First-principles data

Task: estimate the DFT-HSE06 result for Li2ReCl6 in Pnnm.
Answer: calculated band gap 3.02 eV

Q: What does vdW-DF2 give for a neutral Ag interstitial in Mg4Pt2Ag in R-3m (28-atom cell)?
A: The density of states within about 0.4 eV of the Fermi level is 0.327 states/eV per atom.